Co2(CN2)N (P-4m2) / r²SCAN / total magnetic moment: 0.00 μB/formula unit
FePt4PdSb (P4/mmm) / PBEsol / total magnetic moment: 0.00 μB/formula unit
Li4BaAl6O12 (I-43m) / r²SCAN / total magnetic moment: 0.00 μB/formula unit
NbV4Co (F-43m) / rev-vdW-DF2 (remark: another spin order may be lower) / total magnetic moment: 1.36 μB/formula unit
WSi31 (Cm) / r²SCAN (remark: the magnetic order is undecided) / total magnetic moment: 2.00 μB/formula unit
Ca3YH9 (Pm-3m) / PBE / total magnetic moment: 0.00 μB/formula unit
BaSnN2 (P4/nmm) / r²SCAN / total magnetic moment: 0.00 μB/formula unit
SrRh2Cu3 (P6/mmm) / PBEsol / total magnetic moment: 0.00 μB/formula unit
Pb3MgTe2I4 (P-3m1) / vdW-DF3-opt2 / total magnetic moment: 0.00 μB/formula unit
MgPdInSb3 (R3m) / r2SCAN+rVV10 / total magnetic moment: 0.00 μB/formula unit
iron(II) bromide (FeBr2) (P-3m1) / r2SCANh (remark: in its own antiferromagnetic order) / total magnetic moment: 0.00 μB/formula unit
LiSnV2F9 (C2/c) / r²SCAN (remark: another spin order may be lower) / total magnetic moment: 4.00 μB/formula unit
SbVSe2Te2 (P2/m) / LDA / total magnetic moment: 0.00 μB/formula unit
La3MoO7 (Pmn21) / r2SCAN+U / total magnetic moment: 1.00 μB/formula unit
Ti3Bi (Pm-3n) / r²SCAN / total magnetic moment: 2.62 μB/formula unit
LaZrSbO6 (Pna21) / r2SCANh / total magnetic moment: 0.00 μB/formula unit